DFT results

## Cs2RbInF6 (Fm-3m)
r2SCAN meta-GGA results
net spin moment: 0.00 μB per atom